Computed values

crystal	symmetry	functional	cell volume (hexagonal axes) [Å³]	number of atoms in the cell
rhombohedral GeSiCSn	R3m	GGA-PBE	228.7	12